Simulation summary

Formula  Symmetry  System  Method  ΔE$_f$ [eV]
W$_2$YLiO$_8$  P2/c  neutral tungsten-on-yttrium antisite (W$_\text{Y}$), vs. pure elements, 48 atoms/cell  GGA-PBEsol  7.0